Calculated properties

crystal; space group; case; functional; remark; result
trigonal Tl2AgAlCl6; P-3m1, no. 164; -; r2SCAN+rVV10 shifted to the HSE06 gap; -; "refractive index extrapolated to infinite wavelength 1.91; electronic dielectric constant 3.64; index of refraction at 589 nm 1.95; static electronic birefringence 0.013; double refraction for 589 nm light 0.015; ν_d 30"
Fe6Ge5; C2/m; (021) surface; r²SCAN; -; vacuum work function 4.7 eV
monoclinic BaNiZn11; C2/m, no. 12; -; r²SCAN; -; "EFG tensor eigenvalue V_zz for Ba 8.17 ×10²¹ V/m²; EFG asymmetry parameter η at the Ba site 0.39; magnitude of e²qQ/h at the Ba site 46.6 MHz; highest NQR transition frequency for Ba 23.9 MHz; EFG tensor eigenvalue V_zz for Ni -1.65 ×10²¹ V/m²; EFG asymmetry parameter η at the Ni site 0.00"
MgAl2O4 spinel; Fd-3m, no. 227; Mg_{Al}, in the growth that favours it most; r2SCAN with HSE06 band edges; further charges may be stable; "formation energy (charge +1, Fermi level at VBM) 2.18 eV; formation energy (charge 0, Fermi level at VBM) 1.72 eV; formation energy (charge -1, Fermi level at VBM) 3.39 eV"
In3PSb2; P-3m1; (11-20) surface, 4.0 Å film; PBEsol; -; electronic DOS in a window of about ±0.2 eV centered on the Fermi energy 0.091 states/eV per atom
BeCu2GeSe4; I-42m; -; r²SCAN; -; "softest optical mode frequency at q = 0 (negative if unstable) 76.76 cm⁻¹; average lattice thermal conductivity at 300 K 8.298 W/m·K; lattice thermal conductivity perpendicular to the c axis at 300 K 8.895 W/m·K; κ_L,c(300 K) 7.104 W/m·K; average κ_L at 300 K (isotopically pure) 8.441 W/m·K"
amorphous C83N9Si8 at 2.609 g/cm³; -; -; r2SCAN+rVV10; a learned potential made the glass; "vibrational specific heat (harmonic, T = 500 K) 1.18 J g⁻¹ K⁻¹; vibrational specific heat (harmonic, T = 600 K) 1.32 J g⁻¹ K⁻¹"
rhombohedral LaYSiSe; R3m, no. 160; on the lattice of LaYGeSe; LDA; -; "electronic DOS in a window of about ±0.2 eV centered on the Fermi energy 0.293 states/eV per atom; average v_F 3.946 10⁵ m/s"
hexagonal YNiAl; P-62m, no. 189; -; r²SCAN; -; calculated E_g 0.0 eV
rhombohedral Hf2WMn3; R-3m, no. 166; -; r²SCAN; -; absorptive part ε_2 of the interband dielectric function averaged from 800 to 2500 nm 34
monoclinic La2O2(SO4); C2/c, no. 15; (001)-oriented surface, La termination above O, from the bulk band edges; r²SCAN; -; E_vac − E_CBM 0.0 eV
monoclinic CaZn(TeO3)2; C2/c, no. 15; -; r2SCAN+rVV10; -; "one-dimensional r.m.s. amplitude of vibration of calcium atoms at 298 K 0.120 Å; one-dimensional r.m.s. amplitude of vibration of zinc atoms at 298 K 0.127 Å; one-dimensional r.m.s. amplitude of vibration of tellurium atoms at 298 K 0.110 Å; one-dimensional r.m.s. amplitude of vibration of oxygen atoms at 298 K 0.143 Å"
La3AgSiSe7; P63; Zr on La's site; r2SCAN with HSE06 band edges; -; 300 K emission peak width (FWHM) for capture of a VBM hole by the 0 charge state 0.33 eV
cubic Na3AuO; Pm-3m, no. 221; -; r²SCAN; -; "electron DOS effective mass 0.65 m_0; effective density of states in the conduction band at 300 K 1.3e+19 per cm³; energy separation between the two lowest conduction bands 3.98 eV; effective mass (holes) 1.3 m_0; effective hole mass for density of states calculations 2.7 m_0; valence-band effective DOS at 300 K 1.1e+20 per cm³"
monoclinic Sr2Hf3O8; C2/m, no. 12; V_{Sr}, in the growth that favours it most; r2SCAN with HSE06 band edges; -; "formation energy (charge +3, Fermi level at VBM) 1.64 eV; formation energy (charge +1, Fermi level at VBM) 4.27 eV; formation energy (charge 0, Fermi level at VBM) 5.21 eV; formation energy (charge -1, Fermi level at VBM) 5.80 eV; formation energy (charge -2, Fermi level at VBM) 7.47 eV"
triclinic K3In(IO3)6; P-1, no. 2; -; r²SCAN; -; "C44 21.4 GPa; C55 22.3 GPa; C66 20.2 GPa; C14 -1.4 GPa; C15 3.2 GPa; C16 5.7 GPa"
cubic La3Y2Ga3O12; Ia-3d, no. 230; at 600 K; r²SCAN; -; "lattice contribution to the thermal conductivity 2.6 W/m·K; isotopically pure κ_ph 2.7 W/m·K; lattice thermal conductivity including grain-boundary scattering (100 nm grains) 2.0 W/m·K; phonon thermal diffusivity 0.93 mm²/s; constant-volume heat capacity 2.76 MJ/(m³ K); heat-capacity-weighted phonon–phonon linewidth in per cent of frequency 3.8"
monoclinic Ba6Te3Se2S; C2/m, no. 12; -; HSE06; -; "electronic dielectric constant 4.95; refraction index 2.23; linear birefringence 0.007; reflectance in the transparent region below the gap 0.144; electronic contribution to the polarizability 63.3 Å³ per formula unit"
tetragonal double perovskite Ba2YTaO6; -; V_{Ba}, in the growth that favours it most; r2SCAN with HSE06 band edges; further charges may be stable; "formation energy (charge +2, Fermi level at VBM) 3.02 eV; formation energy (charge 0, Fermi level at VBM) 3.94 eV; formation energy (charge -1, Fermi level at VBM) 4.29 eV; formation energy (charge -2, Fermi level at VBM) 5.20 eV"
tetragonal Pd6NiAu; P4/mmm, no. 123; spins alternating (110) planes; PBEsol; doubtful; net magnetization 0.0 μB per atom
orthorhombic NiIrSn3; Pnma, no. 62; -; r²SCAN; -; ΔE_f -0.2 eV/atom
tetragonal Tl2PdCl4; P4/mmm, no. 123; -; r2SCAN+rVV10 and r2SCAN; -; "α_e 5.13; polaronic binding energy of a conduction electron 79 meV; hole Fröhlich parameter α_h 3.80; binding energy E_pol of a hole polaron 57 meV; effective mass of the hole polaron 1.3 m_0; ⟨ħω_LO⟩ 14 meV"
monoclinic In2AsSb(100); C2/m, no. 12; 13.5 Å film; LDA; -; vacuum work function 4.3 eV
orthorhombic CsCrO3Cl; Pnma, no. 62; -; r²SCAN; -; "ratio of bulk to shear moduli (K/G) 1.97; v_l 2.63 km/s; transverse elastic wave velocity v_t 1.45 km/s; average sound velocity 1.61 km/s; Debye temperature θ_D 172 K; minimum lattice thermal conductivity κ_min 0.39 W/m·K"